Simulation summary

monoclinic CdAu2F8 (C2/m, No. 12); r2SCAN+rVV10 (remark: doubtful); electron effective mass m*: 1.43 m₀